- Y₂GaN₃ in #15: r²SCAN magnetic moment per atom 0.00 μB/atom
- TaNiIrAl in #216: r²SCAN magnetic moment per atom 0.23 μB/atom